DFT results

Formula; Space group; Method; Remark; Result
Ca2ZnMoN4; #31; r2SCAN; has imaginary modes; "largest imaginary phonon frequency -23 cm^-1; phonon cutoff frequency 900 cm^-1; maximum longitudinal phonon frequency at the Gamma point 900 cm^-1"
AgPdMoO5; #15; r2SCAN; has imaginary modes; largest imaginary phonon frequency -116 cm^-1
Eu2GeS4; #11; r2SCAN; has imaginary modes; "largest imaginary phonon frequency -58 cm^-1; phonon cutoff frequency 424 cm^-1; maximum longitudinal phonon frequency at the Gamma point 424 cm^-1"
PbZrO3; Amm2; r2SCAN; has imaginary modes; "largest imaginary phonon frequency -100 cm^-1; phonon cutoff frequency 801 cm^-1; maximum longitudinal phonon frequency at the Gamma point 679 cm^-1"
SrZrV2O8; #164; r2SCAN; has imaginary modes; "largest imaginary phonon frequency -68 cm^-1; phonon cutoff frequency 1010 cm^-1; maximum longitudinal phonon frequency at the Gamma point 1010 cm^-1"
NH4In(HPO3)2; P63mc; r2SCAN+rVV10; has imaginary modes; "largest imaginary phonon frequency -339 cm^-1; phonon cutoff frequency 3471 cm^-1; maximum longitudinal phonon frequency at the Gamma point 3471 cm^-1"
La2PdScO6; #12; r2SCAN; has imaginary modes; "largest imaginary phonon frequency -79 cm^-1; phonon cutoff frequency 697 cm^-1"
strontium fluorosilicate; #148; r2SCAN; has imaginary modes; "largest imaginary phonon frequency -30 cm^-1; phonon cutoff frequency 832 cm^-1; maximum longitudinal phonon frequency at the Gamma point 832 cm^-1"
ordered Sn0.5Si0.5PO4; #12; r2SCAN; has imaginary modes; "largest imaginary phonon frequency -87 cm^-1; phonon cutoff frequency 1247 cm^-1; maximum longitudinal phonon frequency at the Gamma point 1247 cm^-1"
NiSb(PO4)2; #11; r2SCAN+U; has imaginary modes; largest imaginary phonon frequency -191 cm^-1
CaVSeO6; #163; r2SCAN; has imaginary modes; "largest imaginary phonon frequency -49 cm^-1; phonon cutoff frequency 757 cm^-1"
triarsenic acid; #2; r2SCAN+rVV10; has imaginary modes; "largest imaginary phonon frequency -484 cm^-1; phonon cutoff frequency 3528 cm^-1; maximum longitudinal phonon frequency at the Gamma point 3528 cm^-1"
ZnVF5; #15; r2SCAN+U; has imaginary modes; "largest imaginary phonon frequency -36 cm^-1; phonon cutoff frequency 710 cm^-1; maximum longitudinal phonon frequency at the Gamma point 710 cm^-1"
calcium acetylide; #139; r2SCAN; has imaginary modes; "largest imaginary phonon frequency -17 cm^-1; phonon cutoff frequency 1917 cm^-1"
K2LiRhCl6; #164; r2SCAN+rVV10; has imaginary modes; "largest imaginary phonon frequency -13 cm^-1; phonon cutoff frequency 393 cm^-1; maximum longitudinal phonon frequency at the Gamma point 393 cm^-1"
CaBi2F11; Ibam; r2SCAN; has imaginary modes; largest imaginary phonon frequency -175 cm^-1
Pb3Ga3Ge2SbO14; P321; r2SCAN; has imaginary modes; "largest imaginary phonon frequency -32 cm^-1; phonon cutoff frequency 838 cm^-1"
Sr3Cr2MoO9; #164; r2SCAN+U; has imaginary modes; "largest imaginary phonon frequency -62 cm^-1; phonon cutoff frequency 819 cm^-1"
ZnNiSnF6; #149; r2SCAN+U; has imaginary modes; "largest imaginary phonon frequency -20 cm^-1; phonon cutoff frequency 462 cm^-1; maximum longitudinal phonon frequency at the Gamma point 453 cm^-1"
Sr2AgBiS4; P2/m; r2SCAN+rVV10; has imaginary modes; "largest imaginary phonon frequency -19 cm^-1; phonon cutoff frequency 287 cm^-1; maximum longitudinal phonon frequency at the Gamma point 283 cm^-1"
Ba2Sb2O2Se3; C2/m; r2SCAN+rVV10; has imaginary modes; "largest imaginary phonon frequency -45 cm^-1; phonon cutoff frequency 634 cm^-1; maximum longitudinal phonon frequency at the Gamma point 634 cm^-1"
AsTeS3; #14; r2SCAN+rVV10; has imaginary modes; largest imaginary phonon frequency -11 cm^-1
BaSrCrO4; #11; r2SCAN+U; has imaginary modes; "largest imaginary phonon frequency -62 cm^-1; phonon cutoff frequency 806 cm^-1; maximum longitudinal phonon frequency at the Gamma point 804 cm^-1"
Cs3WCl7; #127; r2SCAN+U+rVV10; has imaginary modes; "largest imaginary phonon frequency -22 cm^-1; phonon cutoff frequency 352 cm^-1"
In2ThBr6; C2/c; r2SCAN+rVV10; has imaginary modes; "largest imaginary phonon frequency -12 cm^-1; phonon cutoff frequency 192 cm^-1; maximum longitudinal phonon frequency at the Gamma point 192 cm^-1"